formula & space group & theory & remark & Pugh's ratio B/G & longitudinal wave velocity [km/s] & sound velocity v$_{T}$ (shear mode) [km/s] & v$_{m}$ [km/s] & Debye temperature T$_{D}$ [K] & minimum lattice thermal conductivity κ$_{min}$ [W/(m K)] \\
\hline
FeTi(PO4)2 & P1 & r2SCAN+U & - & 3.04 & 7.59 & 3.63 & 4.08 & 527 & 1.6 \\
YHfAs$_{2}$ & R-3m & r²SCAN & metallic, and in good metals electrons carry most of the heat & 1.57 & 4.98 & 2.92 & 3.24 & 345 & 0.77 \\
YMgInSn & Pmmm & r²SCAN & metallic, and in good metals electrons carry most of the heat & 1.90 & 4.09 & 2.27 & 2.53 & 260 & 0.57 \\
La2CoRh4P3 & P-4m2 & r²SCAN & metallic, and in good metals electrons carry most of the heat & 2.47 & 5.47 & 2.81 & 3.14 & 364 & 0.94 \\
Mn$_{2}$Co$_{3}$Zn$_{3}$ & Pmmm & r²SCAN & metallic, and in good metals electrons carry most of the heat & 2.24 & 5.30 & 2.80 & 3.13 & 403 & 1.1 \\
Al(TeO$_{3}$)F & P2$_{1}$/c & r²SCAN & - & 1.52 & 5.78 & 3.42 & 3.79 & 491 & 1.3 \\
BaNb$_{10}$SiO$_{19}$ & P6$_{3}$ & r²SCAN & - & 1.71 & 7.25 & 4.16 & 4.62 & 597 & 1.6 \\
BaLa$_{2}$IrO$_{6}$(O$_{2}$) & P2/m & r²SCAN & - & 2.24 & 5.08 & 2.69 & 3.01 & 374 & 1.0 \\
CuAgAu4Zn2 & R-3m & r²SCAN & metallic, and in good metals electrons carry most of the heat & 7.85 & 3.33 & 1.10 & 1.25 & 148 & 0.49 \\
Ca$_{4}$RhCu$_{3}$ & Pmm2 & r²SCAN & metallic, and in good metals electrons carry most of the heat & 2.03 & 4.20 & 2.29 & 2.56 & 267 & 0.60 \\
Y$_{6}$Si$_{2}$Te$_{3}$Se & C2/m & r2SCAN+rVV10 & metallic, and in good metals electrons carry most of the heat & 1.57 & 4.88 & 2.86 & 3.18 & 316 & 0.66 \\
Ti2Fe2Rh2InAl & P-4m2 & r²SCAN & - & 2.25 & 5.63 & 2.98 & 3.33 & 407 & 1.1 \\